Calculated properties

## In₃As₂P (Cmc2₁, No. 36)
r²SCAN+D3(BJ) results
remark: doubtful: it includes the strain energy of another functional's geometry
formation energy: -0.36 eV per atom

## MnSnO4 (Cmmm)
r²SCAN+U and PBEsol+U results
electronic permittivity: 7.32
ionic permittivity: 9.81
refractive index: 2.71
birefringence: 0.456
reflectance below the gap: 0.212
electronic polarisability: 10.4 Å³ per formula unit